Simulation summary

Within HSE06+D3(BJ), Te substituting for Se (site 8 of 8) in TaW2MoSe8 in Cm (12.5% Te) is found to have a mean density of states in a window of roughly ±0.4 eV centred on EF of 0.175 states/eV per atom. Within DFT-r2SCAN, orthorhombic As1 P1 Sb4 Y6 in No. 65 is found to have a mean density of states in a window of roughly ±0.4 eV centred on EF of 0.102 states/eV per atom, a Voigt–Reuss–Hill shear modulus of 44.87 GPa, a Young's modulus (Voigt–Reuss–Hill average) of 110.6 GPa, an Y3PSb2–Y3AsSb2 mixing energy (I4/mmm endmembers as reference) of 0.758 meV per atom, a Poisson's ratio νH in the Hill approximation of 0.233 and a polycrystalline longitudinal elastic wave velocity vl of 4.800 km/s. A neutral Ni-site vacancy (5-fold site) in hexagonal Ni5 Si3 in No. 193 (calculated in a cell of 32 atoms) was studied in DFT-PBEsol (remark: doubtful: the average over energy may be far from the value at the Fermi level itself, and can even change the other way), where its mean density of states in a window of roughly ±0.4 eV centred on EF equals 0.380 states/eV per atom. A substitutional Ca impurity at the Ba site (site 1 of 2) in 4H-barium ruthenium trioxide in No. 194 (1 of 8 replaced) was studied in DFT-PBEsol, where its mean density of states in a window of roughly ±0.4 eV centred on EF equals 0.608 states/eV per atom. Within DFT-r2SCAN, a substitutional Si impurity at the Al site in rhombohedral Al1 Cu1 Ni2 in No. 166 (Si doping level: 25%) is found to have a mean density of states in a window of roughly ±0.4 eV centred on EF of 0.788 states/eV per atom and a maximum local spin moment of 0.656 μB. WVS4 in P-3m1 was studied in r²SCAN+D3(BJ), where its mean density of states in a window of roughly ±0.4 eV centred on EF equals 0.158 states/eV per atom, its spin polarization P close to the Fermi level equals -53.04 % and its maximum local spin moment equals 0.951 μB. Within DFT-HSE06, hexagonal As1 C2 Zr3 in No. 194 (fixed Ti3C2As cell) is found to have a mean density of states in a window of roughly ±0.4 eV centred on EF of 0.280 states/eV per atom. Within DFT-PBEsol, L12 CrPd3 (+1.6% biaxial (001) strain at constant perpendicular cell length) is found to have a mean density of states in a window of roughly ±0.4 eV centred on EF of 1.190 states/eV per atom, a maximum local spin moment of 3.113 μB, an E(ε) − E(0) of 8.725 meV per atom and a mean in-plane stress (negative in compression) of 5.845 GPa. A substitutional Be impurity at the Ni site in cubic NiSi2 (nickel disilicide) in No. 225 (1 of 8 replaced) was studied in HSEsol, where its mean density of states in a window of roughly ±0.4 eV centred on EF equals 0.233 states/eV per atom. Within r²SCAN+SOC, neutral Hf on the Pd site (site 2 of 5) in tetragonal Ag1 Hf1 Pd14 in No. 123 (calculated in a cell of 32 atoms) (remark: doubtful) is found to have a mean density of states in a window of roughly ±0.4 eV centred on EF of 0.867 states/eV per atom. rhombohedral Mo3 V4 in No. 166 was studied in DFT-r2SCAN, where its mean density of states in a window of roughly ±0.4 eV centred on EF equals 0.945 states/eV per atom. Within vdW-DF-cx, neutral interstitial O in tetragonal C1 Ge2 in No. 141 (calculated in a cell of 30 atoms) is found to have a mean density of states in a window of roughly ±0.4 eV centred on EF of 0.107 states/eV per atom. Within HISS, a substitutional Nb impurity at the Hf site in cubic Hf1 V4 Zr1 in No. 216 (1 of 4 replaced) is found to have a mean density of states in a window of roughly ±0.4 eV centred on EF of 1.448 states/eV per atom. Mn3FeB2C2 in Pm was studied in DFT-HSE06, where its mean density of states in a window of roughly ±0.4 eV centred on EF equals 0.175 states/eV per atom, its spin polarization P close to the Fermi level equals -39.71 % and its maximum local spin moment equals 3.671 μB. Within DFT (LDA), tetragonal Ag1 Ca10 Cu1 in No. 139 ((110) in-plane biaxial strain of +1.2%) is found to have a mean density of states in a window of roughly ±0.4 eV centred on EF of 1.055 states/eV per atom, an E(ε) − E(0) of 1.756 meV per atom and a mean in-plane stress (negative in compression) of 0.579 GPa. A neutral Pd-site vacancy (site 4 of 5) in tetragonal Nb1 Pd14 Sc1 in No. 123 (calculated in a cell of 32 atoms) was studied in OFR2, where its mean density of states in a window of roughly ±0.4 eV centred on EF equals 0.979 states/eV per atom. Neutral Ir on the Al site (site 1 of 3) in tetragonal Al4 Au3 Ir1 La2 in No. 115 (calculated in a cell of 30 atoms) was studied in TM, where its mean density of states in a window of roughly ±0.4 eV centred on EF equals 0.645 states/eV per atom. Within DFT-r2SCAN, a substitutional Te impurity at the Se site in monoclinic Cu1 S2 Se1 Y4 in No. 10 (1 of 4 replaced) is found to have a mean density of states in a window of roughly ±0.4 eV centred on EF of 0.506 states/eV per atom. CsCl-type CoSi in Pm-3m (spins alternating (110) planes) was studied in WC, where its mean density of states in a window of roughly ±0.4 eV centred on EF equals 0.827 states/eV per atom and its maximum local spin moment equals 0.000 μB. Within WC, cubic Fe1 S4 Ti2 in No. 227 is found to have a mean density of states in a window of roughly ±0.4 eV centred on EF of 0.861 states/eV per atom and a maximum local spin moment of 2.415 μB. Within vdW-DF3-opt2, tetragonal InBi (indium monobismuthide) in No. 129 is found to have a mean density of states in a window of roughly ±0.4 eV centred on EF of 0.391 states/eV per atom. Ti5Ga11 in P4mm was studied in DFT-HSE06, where its mean density of states in a window of roughly ±0.4 eV centred on EF equals 0.274 states/eV per atom.